[rMS-RPBEl] orthorhombic TiSc2N3 [Immm]: unit cell volume = 130.5 Å³, number of formula units Z = 2
[r²SCAN] rhombohedral ZrMnO3 [R3c]: unit cell volume (hexagonal axes, 30 atoms) = 363.3 Å³
[PBE+D3(BJ)] rhombohedral ordered InTe0.5Se0.5 [R3m]: unit cell volume (hexagonal axes, 12 atoms) = 382.8 Å³, volume per atom = 31.90 Å³
[r2SCAN+D3(BJ)] rhombohedral tantalum disulfide [R-3m]: unit cell volume (hexagonal axes) = 351.9 Å³, number of formula units Z = 6
[BEEF-vdW] tetragonal bismuth oxychloride [P4/nmm]: unit cell volume = 125.3 Å³, number of formula units Z = 2, volume per atom = 20.88 Å³
[r²SCAN] monoclinic ScKS2 [C2]: volume of the unit cell = 565.6 Å³, number of atoms in the cell = 16
[HISS] orthorhombic SnNbHf2 [Cmcm]: cell volume V = 327.0 Å³, number of formula units Z = 4, volume per atom = 20.43 Å³
[TPSS] TiIr2In [P4/mmm]: cell volume (Z = 1) = 63.37 Å³, volume per atom = 15.84 Å³
[rigid-ion Morse (force field)] rhombohedral SnZn2SiO6 [R3]: cell volume V (hexagonal axes, 30 atoms) = 295.9 Å³
[PBE+D3(BJ)] tetragonal Sn3ZnO4 [P4mm]: volume of the unit cell = 137.5 Å³, number of formula units Z = 1
[r²SCAN] trigonal In6P2AsSb3 [P3m1]: cell volume (Z = 1) = 369.9 Å³
[GFN1-xTB (tight binding)] monoclinic SnGeSi5C5 [Cm]: conventional cell volume (24 atoms) = 404.0 Å³
[r2SCAN+rVV10] monoclinic NbCu4S4Cl [P2_1]: volume of the unit cell (Z = 2) = 379.6 Å³
[r²SCAN] tetragonal ZnCoNb2 [P4/mmm]: cell volume V = 59.45 Å³, number of atoms in the cell = 4
[MACE-MPA-0 (machine-learned potential)] rhombohedral ZnAl2O4 [R3m]: volume of the conventional unit cell (hexagonal axes, 21 atoms) = 211.6 Å³
[PBE] monoclinic MoLa2O6 [C2/c]: cell volume V (36 atoms) = 547.2 Å³
[r²SCAN] triclinic Al4ScSb3P2 [P1]: volume of the unit cell = 265.3 Å³, number of atoms in the cell = 10
[r²SCAN] orthorhombic Ni2VP3 [Pmc2_1]: unit-cell volume = 146.2 Å³, number of atoms in the cell = 12, volume per atom = 12.18 Å³
[SCAN] hexagonal BiInS2 [P-6m2]: unit cell volume (Z = 1) = 114.9 Å³, volume per atom = 28.72 Å³
[MACE-MPA-0 (machine-learned potential)] C54 Al2Ru: unit cell volume (Z = 8) = 331.9 Å³, volume per atom = 13.83 Å³
[r²SCAN] LuZrPd2 [P4/nmm]: conventional cell volume = 309.8 Å³, number of atoms in the cell = 16
[r2SCAN+U] Rb8Ni3O8 [C2/m]: unit cell volume (38 atoms) = 877.8 Å³
[r²SCAN] tetragonal AgRb2Br7 [I4/mmm]: unit-cell volume = 718.9 Å³, number of atoms in the cell = 20
[rev-vdW-DF2] orthorhombic SnAlLiS4 [Imma]: unit cell volume (28 atoms) = 554.1 Å³
[r²SCAN] monoclinic NiMnP2O8 [C2/m]: cell volume V = 245.3 Å³, number of formula units Z = 2, volume per atom = 10.22 Å³
[r2SCAN+rVV10] hexagonal Be2CON2 [P6_3/mmc]: unit-cell volume (36 atoms) = 318.2 Å³, volume per atom = 8.840 Å³
[r2SCAN+rVV10] SbTe3 [Im-3m]: volume of the unit cell = 250.8 Å³, number of atoms in the cell = 8, volume per atom = 31.35 Å³
[r2SCAN+U] rhombohedral CoSrGe2O6 [R3]: cell volume (hexagonal axes, Z = 3) = 387.6 Å³
[LDA] antifluorite Mg2Ge [Fm-3m]: unit cell volume = 248.3 Å³, number of atoms in the cell = 12
[BEEF-vdW] orthorhombic cesium lead bromide: volume of the unit cell (20 atoms) = 864.0 Å³
[PBE] rhombohedral lanthanum gallate: volume of the unit cell (hexagonal axes) = 365.5 Å³, number of formula units Z = 6
[r2SCAN+D3(BJ)] monoclinic Hg2Te2Se3S [Cm]: unit cell volume (16 atoms) = 429.8 Å³